compound & functional & remark & zone-centre transverse optical phonon frequency [cm-1] \\
\hline
wittichenite (Cu$_3$BiS$_3$) & LDA & it relaxed far from the starting structure; the highest polar mode's & 368 \\